Computed values

PtCu in Pmma was studied in HSE12, where its conventional cell volume (4 atoms) equals 54.26 Å³.
RhTc2V in #63 was studied in DFT (r2SCAN), where its conventional cell volume (Z = 4) equals 221.8 Å³.
Within DFT-PBEsol, ScSeF in P4/nmm is found to have a conventional cell volume of 88.66 Å³ and a number of atoms in the cell of 6.
VTaO5 in #6 was studied in DFT-PBEsol, where its conventional cell volume equals 86.35 Å³ and its number of atoms in the cell equals 7.
Within DFT (r2SCAN), Fe15Pd in Pm-3m is found to have a conventional cell volume of 191.4 Å³ and a number of formula units Z of 1.
Within PET-MAD-S 1.6 (machine-learned potential), Al3Cd3Sb2AsSe3 in #8 is found to have a conventional cell volume of 667.2 Å³ and a number of atoms in the cell of 24.
Within PET-OMAD-S (machine-learned potential), In4PN2Sb in #6 is found to have a conventional cell volume of 170.1 Å³ and a number of formula units Z of 1.
SnGeO4 in #31 was studied in rigid-ion Morse (force field), where its conventional cell volume equals 127.7 Å³, its number of atoms in the cell equals 12 and its volume per atom equals 10.64 Å³.
Al2Be2CSeS2 in #115 was studied in DFT (r2SCAN), where its conventional cell volume (Z = 1) equals 123.5 Å³.
Within DFT (LDA), Cu3Sr in #166 is found to have a conventional cell volume (hexagonal axes, 12 atoms) of 222.6 Å³.
Within DFT (r2SCAN), Hf2LaKO6 in #146 is found to have a conventional cell volume (hexagonal axes, 30 atoms) of 412.8 Å³ and a volume per atom of 13.76 Å³.
Within r2SCAN+D3(BJ), W2TiS2Se4 in #156 is found to have a conventional cell volume (9 atoms) of 185.1 Å³.
Zn3CdSe2Te2 in #156 was studied in r2SCAN+D3(BJ)+SOC, where its conventional cell volume equals 213.2 Å³, its number of formula units Z equals 1 and its volume per atom equals 26.64 Å³.
SnLuSbO6 in #14 was studied in hybrid DFT (HSE06), where its conventional cell volume equals 442.8 Å³ and its number of atoms in the cell equals 36.
Al3Pt2 in #164 was studied in DFT-PBEsol, where its conventional cell volume equals 79.32 Å³, its number of atoms in the cell equals 5 and its volume per atom equals 15.86 Å³.
Tb3HO4 in P-6m2 was studied in DFT (r2SCAN), where its conventional cell volume (Z = 2) equals 219.2 Å³.
Within PET-OMat-S (machine-learned potential), WV3 in #63 is found to have a conventional cell volume of 225.5 Å³ and a number of atoms in the cell of 16.
Within r2SCAN+U+rVV10, Sr3CuO2(O2)2 in P21/c is found to have a conventional cell volume of 582.8 Å³, a number of atoms in the cell of 40 and a volume per atom of 14.57 Å³.
NiPt2Y2 in #71 was studied in DFT-PBEsol, where its conventional cell volume equals 192.7 Å³ and its number of atoms in the cell equals 10.
Within r2SCAN+rVV10, BiSmS3 in #11 is found to have a conventional cell volume (Z = 8) of 940.8 Å³.
Na4Hg3Ge in R-3m was studied in DFT (r2SCAN), where its conventional cell volume (hexagonal axes) equals 1074 Å³ and its number of formula units Z equals 6.
cesium monouranate (Cs2UO4) in #139 was studied in DFT-PBEsol, where its conventional cell volume (Z = 2) equals 283.0 Å³.
Within DFT-PBE, Pd2Ni4FeMn in #115 is found to have a conventional cell volume of 100.4 Å³, a number of atoms in the cell of 8 and a volume per atom of 12.55 Å³.
Within DFT-PBEsol, Cs3SO4F in #215 is found to have a conventional cell volume (9 atoms) of 203.3 Å³.